Calculated properties

Task: estimate the r²SCAN result for Ag2SiF6 (P-3m1).
Answer: cell volume V (9 atoms) 106.6 Å³ and volume per atom 11.85 Å³

Task: estimate the GGA-PBEsol result for Hf3TaBi2P2 (P3m1).
Answer: cell volume 162.2 Å³, number of formula units Z 1 and volume per atom 20.28 Å³

Q: What does rev-vdW-DF2 give for alpha-GeS?
A: The volume of the conventional unit cell (Z = 4) is 167.3 Å³ and the volume per atom is 20.92 Å³.

Task: estimate the PET-OMat-S (machine-learned potential) result for Y4AlGaN6 (C2/m).
Answer: cell volume 313.8 Å³ and number of atoms in the cell 24

Q: What does vdW-DF3-opt1 give for Mg4Hg3S6Se (R3m)?
A: The conventional cell volume (hexagonal axes) is 1026 Å³, the number of atoms in the cell is 42 and the volume per atom is 24.42 Å³.

Task: estimate the OFR2 result for MgPt2In (P4/mmm).
Answer: unit cell volume (Z = 1) 65.09 Å³

Task: estimate the GGA-PBEsol result for MgScCuZn (F-43m).
Answer: unit cell volume (16 atoms) 262.5 Å³ and volume per atom 16.41 Å³

Task: estimate the r2SCAN+rVV10 result for GaRuO4 (P21/c).
Answer: unit cell volume (Z = 2) 123.0 Å³

Q: What does r²SCAN give for PbGe3Si4C4Sn4 (C2)?
A: The cell volume is 597.6 Å³ and the number of formula units Z is 2.

Task: estimate the GGA-PBEsol result for Ba2SrAg (P4mm).
Answer: unit-cell volume (4 atoms) 170.5 Å³

Task: estimate the HSE result for Li2SiO3 (Cmc21).
Answer: volume of the unit cell 235.4 Å³ and number of formula units Z 4

Q: What does PET-OMat-S+D3(BJ) (machine-learned potential) give for Ga2TeSe (Cm)?
A: The volume of the unit cell is 652.1 Å³ and the number of formula units Z is 6.